1. tetragonal bismuth copper chloride (BiCuCl4) (space group P4122), (102)-oriented surface: r²SCAN surface ionization potential (IP) 5.71 eV
2. monoclinic sodium palladium fluoride (Na2PdF4) (space group P21/c): HSE calculated E_g 3.64 eV
3. cubic SrTl(111)/trigonal Ge2As2Te5(0001): r2SCAN+rVV10 shortest nearest-neighbour distance across the interface 2.97 angstrom, dipole-induced potential shift at the interface -1.15 eV
4. monoclinic thallium cobalt oxide (TlCo3O6) (space group C2/m): r2SCAN+U stiffness matrix element C44 32.8 GPa, stiffness matrix element C55 38.5 GPa, stiffness matrix element C66 117 GPa, stiffness matrix element C15 -4.2 GPa, stiffness matrix element C25 12.6 GPa, stiffness matrix element C35 7.5 GPa
5. ScBe13 (space group Fm-3c): r²SCAN net magnetic moment μ 0.00 μB per atom
6. orthorhombic dicalcium silicide(100) slab (space group Pnma), Ca termination above Ca and 2 Si, from the bulk band edges: HSE surface electron affinity (EA) 1.73 eV
7. hexagonal intermetallic Ti5In (space group P-62m): HSE DOS within ~0.4 eV of E_F 0.638 states/eV per atom
8. orthorhombic Te2SO7 (space group Pmn21), valence-band holes: r2SCAN+SOC highest power factor normalised by the relaxation time at 300 K 7.3 ×10¹⁰ W/(m K² s), highest power factor normalised by the relaxation time at 600 K 13 ×10¹⁰ W/(m K² s), highest power factor normalised by the relaxation time at 900 K 15 ×10¹⁰ W/(m K² s)